Computed values

[r²SCAN+rVV10] K2BaO2 [P-3m1]: energy spacing of the two uppermost valence bands = 0.01 eV
[r²SCAN] monoclinic KHo(SO₄)₂·H₂O [P2₁/c]: n(S 3p) per atom summed over filled states = 1.2, S 3p-band center vs. VBM (occupied states) = -6.00 eV, n(O 2p) per atom summed over filled states = 4.9, O 2p-band center vs. VBM (occupied states) = -2.83 eV
[r²SCAN with HSE06 band edges] NaLi3SiO4 [I41/a], N on O's site, site 16f at 0.05 0.42 0.7: zero-phonon transition energy for electron capture by the q = 0 defect = 3.31 eV, dFC (electron capture, initial charge state 0) = 1.31 eV, average vibrational quantum for electron capture by a centre of charge 0 = 80 meV, lower limit on the Huang–Rhys factor for electron capture by a center of charge 0 = 16.4, configuration-coordinate crossing-point barrier for electron capture by the 0 charge state = 0.77 eV, peak photon energy emitted if electron capture by the 0 charge state is radiative = 2.00 eV
[HSE] monoclinic C₆H₇ClCoN₂O₃ [P2₁/c]: calculated smallest direct band-gap energy Eg,dir = 3.17 eV
[HSE] n = 2 Ruddlesden–Popper Sr₃Ti₂O₇, La on the Sr site, crystallographic site 4e, x/a = 0, y/b = 0, z/c = 0.18: (0/+) defect level above the top of the valence band = 3.46 eV, (0/+) defect level below the bottom of the conduction band = 0.00 eV
[r²SCAN+rVV10] film of Zn₂SnO₄(101) (Imma) [spinel (111)] on TbVO₄(110) (I4₁/amd): work of interfacial separation = 0.793 J m⁻², shortest film–substrate distance = 1.89 angstrom, interface dipole Δ = 0.208 eV
[SevenNet-0 (machine-learned potential)] trigonal Au₅CuSn₆ [P3̄1m]: formation energy = -0.16 eV atom⁻¹
[r²SCAN] tetragonal Sc₂Pt₉Ag [P4/mmm]: g(EF) = 0.89 per eV per atom